DFT results

ZrTiMo₂Si₂ (space group Pmn2₁, #31); PET-MAD-S 1.6 (machine-learned potential); volume 16 Å³/atom
BaMg6Ag4 (space group P-6m2); DFT (r2SCAN); resistivity at 300 K 23 μΩ cm
Ba₆NiPd₂ (space group C2/m, #12); r2SCAN+rVV10; elastic constant (C11) 17.4 GPa; elastic constant (C12) 11.2 GPa; elastic constant (C13) 10.6 GPa; elastic constant (C22) 29.5 GPa; elastic constant (C23) 8.1 GPa; elastic constant (C33) 22.6 GPa
YCoOs (space group Imma); r2SCAN + SOC; orbital moments (spins along a, Co) 0.110 μB; orbital moments (spins along b, Co) 0.108 μB
LaY₂ScSe₆ (space group R3, #146), T = 600 K; r2SCAN+rVV10; frequency below which heat is carried (50%) 28 cm-1; frequency below which heat is carried (90%) 110 cm-1
monoclinic HfO₂ (space group P2₁/c, #14), Sr–N complex (SrHf–NO); DFT (r2SCAN) (remark: the host may rearrange around N_O–Sr_Hf(+4); N_O–Sr_Hf(+4) may not be converged); transition level above valence band (+4/+3) -0.42 eV
Pd₆InBi₁₁ (space group Pmm2, #25); DFT (r2SCAN); bulk modulus 81 GPa
AgSbCl4 (space group C2/c); r2SCAN+rVV10; electron mass (normal to the ab plane) 0.60 m_e; electron mass (along a) 2.6 m_e; electron mass (along b) 4.5 m_e
MgCo3Al2 (space group P4/mmm); DFT (PBEsol); lowest optical phonon at the zone centre (negative if imaginary) 155.3 cm⁻¹; resistivity from phonons at 300 K (in the basal plane) 4.167 μΩ cm; resistivity from phonons at 300 K (along c) 5.101 μΩ cm; electron-phonon coupling constant λ 0.068; electrons' mean free path at 300 K 33.94 nm
luzonite Ga₃AlAs₄, free carriers (electrons); r2SCAN + SOC; highest power factor over relaxation time (300 K) 10 ×10¹⁰ W/(m K² s); highest power factor over relaxation time (600 K) 41 ×10¹⁰ W/(m K² s); highest power factor over relaxation time (900 K) 91 ×10¹⁰ W/(m K² s)
ZnCN₂ (space group R3̄m, #166); DFT (r2SCAN); gap slope with pressure -7.2 meV/GPa; calculated gap slope with log volume 0.81 eV; calculated least direct gap slope with log volume -3.90 eV; hydrostatic bulk modulus 113 GPa
Si₀.₀₉As₀.₂₁Sb₀.₄Se₀.₃ glass; r2SCAN+rVV10 (remark: a learned potential made the glass); harmonic heat capacity (100 K) 0.195 J/(g K); harmonic heat capacity (150 K) 0.229 J/(g K); harmonic heat capacity (200 K) 0.245 J/(g K); harmonic heat capacity (250 K) 0.255 J/(g K); harmonic heat capacity (300 K) 0.260 J/(g K); harmonic heat capacity (400 K) 0.266 J/(g K)
Ba₂NiPdO₅ (space group P1̄, #2); r2SCAN+U; formation energy -1.9 eV/atom
GeSi₁₁ (space group P3m1, #156); DFT-LDA (remark: doubtful: it includes the strain energy of another functional's geometry); formation energy 0.0 eV/atom
HfSi₄C₅ (space group P3m1, #156); SevenNet-0 (machine-learned potential); lowest optical phonon at the zone centre (negative if imaginary) 65.27 cm⁻¹
Hf₂Nb₃Mo (space group Cmmm, #65); DFT (PBEsol); density of states within about 0.4 eV of the Fermi level 1.159 states/eV per atom; shear modulus (Hill average) 49.05 GPa; Young's modulus (Hill average) 133.1 GPa; highest zone-centre vibration of the computed cell 207.8 cm⁻¹; energy of mixing from Hf5Mo and Nb5Mo in the Cmmm structure 44.07 meV/atom; Poisson's ratio (Hill average) 0.357
Rb₂MnGeBr₆ (space group Fm3̄m, #225); hybrid DFT (HSE06); calculated band gap 2.8 eV
Ba₂LaSnSe₅ (space group Cmc2₁, #36); r2SCAN+rVV10; elastic constant (C11) 87.5 GPa; elastic constant (C12) 24.2 GPa; elastic constant (C13) 30.3 GPa; elastic constant (C22) 45.9 GPa; elastic constant (C23) 23.6 GPa; elastic constant (C33) 46.4 GPa
K₇SrBi₂B₁₅O₃₀ (space group R32, #155); DFT (r2SCAN); calculated band gap 3.9 eV
Mg₂Cd₂TeSe₃ (space group C2, #5), neutral vacant Cd site (VCd), cadmium-rich environment; r2SCAN+rVV10; formation energy 3.6 eV
HfZr₅N₄ (space group C2/m, #12); DFT (r2SCAN); interband ε2 (3 eV) 11; interband ε2 (5 eV) 5.6
LuAu₃Al₇ (space group R3̄c, #167); DFT (r2SCAN); interband ε2 (0.5 eV) 20; interband ε2 (0.75 eV) 20; interband ε2 (1 eV) 22; interband ε2 (1.25 eV) 31; interband ε2 (1.5 eV) 29; interband ε2 (2 eV) 34
Cd₄ZnS₅ (space group I4̄, #82); SevenNet-0 (machine-learned potential); bulk modulus 56 GPa
cassiterite (SnO₂); rigid-ion Morse (force field); shear modulus (Hill average) 116.7 GPa; Young's modulus (Hill average) 296.1 GPa; elastic constant C11 302.1 GPa; elastic constant C12 188.0 GPa; elastic constant C13 131.3 GPa; elastic constant C33 421.6 GPa [measured: shear modulus 101.8 GPa (cassiterite (rutile structure), 298 K, isotropic average), Young's modulus 236 GPa (298 K), C11 261.7 GPa (cassiterite (rutile structure), 298 K), C12 177.2 GPa (cassiterite (rutile structure), 298 K), C13 155.5 GPa (cassiterite (rutile structure), 298 K), C33 449.6 GPa (cassiterite (rutile structure), 298 K)]
Ga₄TeS₃ (space group Pm, #6), shear strain of +1.12% between the [100] and [010] directions; HSE06+D3; mean distance to the nearest neighbour 2.376 Å; shortest distance from Te to its first shell of neighbours 2.592 Å; longest distance from Te to its first shell of neighbours 2.611 Å
CaO(100) with a KMgF₃(100) overlayer; r2SCAN+rVV10; work of separation 0.594 J/m²; shortest distance across 2.02 Å; interface dipole 0.352 eV
ZnCr₃(SO₄)₆ (space group R3, #146); r2SCAN+U; states at the Fermi level 0.20 per eV per atom
Na₂Ni₃O₅ (space group C2/m, #12), (102̄) facet; r2SCAN+U+rVV10; surface energy 0.8 J/m2
WNi2 (space group Immm), +1% biaxial strain in the (001) plane; DFT (PBEsol) (remark: without LO-TO splitting); highest zone-center phonon 272 cm-1
BaTe₂ (space group I4/mcm, #140); DFT (r2SCAN); formation energy -1.4 eV/atom
CsYInSe3 (space group P21/m); r2SCAN+rVV10; electrons per atom (filled shells, Cs 5p) 6.0; band centre from the Fermi level (filled shells, Cs 5p) -8.42 eV; electrons per atom (filled shells, Y 4d) 1.8; electrons per atom (filled shells, In 5s) 1.1; band centre from the Fermi level (filled shells, In 5s) -5.21 eV; electrons per atom (filled shells, In 5p) 1.7
Mg₂HgZnSe₄ (space group I4̄2m, #121); r2SCAN+rVV10; shear modulus 18 GPa; Young's modulus 49 GPa